Simulation summary

According to MS2, cubic CsCdCl3 (Pm-3m) has a unit cell volume of 146.1 Å³, a number of formula units Z of 1 and a volume per atom of 29.21 Å³.
At the r2SCAN+D3(BJ) level, CSe2 (P4_2/mnm) shows a unit cell volume of 184.4 Å³, a number of atoms in the cell of 6 and a volume per atom of 30.74 Å³.
At the SevenNet-0 (machine-learned potential) level, SrHfNi2Sb2 (R3m) shows a unit cell volume (hexagonal axes, 18 atoms) of 414.4 Å³.
At the DFT-r2SCAN level, Ba3SrO4 (Pm-3m) shows a unit cell volume (8 atoms) of 163.0 Å³.
According to DFT-r2SCAN, InSnO3 (P-31m) has a unit cell volume of 172.1 Å³ and a number of formula units Z of 2.
At the HSEsol level, Ba3Cr2O8 (R-3m) shows a unit cell volume (hexagonal axes, 39 atoms) of 589.7 Å³ and a volume per atom of 15.12 Å³.
At the PBE+D3 level, SiO2 (P6_222) shows a unit cell volume of 124.5 Å³ and a number of formula units Z of 3.
According to HSEsol, chalcopyrite ZnGeAs2 (I-42d) has a unit cell volume of 353.5 Å³, a number of atoms in the cell of 16 and a volume per atom of 22.09 Å³.